Calculated properties

crystal & symmetry & case & theory & remark & result \\
\hline
scheelite-type CaMoO4 & I41/a & Mn on Mo's site & r2SCAN with HSE06 band edges & further charges may be stable & zero-phonon line for hole capture in charge state -1 2.57 eV; lattice reorganization energy λ (h⁺ capture, initial q = -1) 0.90 eV; mean energy of the phonons coupled to hole capture by a centre of charge -1 74 meV; lower limit on the Huang–Rhys factor for hole capture by a center of charge -1 12.2; ΔEb (classical, nonradiative hole capture, q = -1) 0.77 eV; free-to-bound emission peak (radiative hole capture, initial q = -1) 1.67 eV \\
Mg₅ZnS₂Te₄ & No. 156 & +2.4% biaxial strain in the (0001) plane & hybrid DFT (HSE06) & - & computed E_gap 2.55 eV \\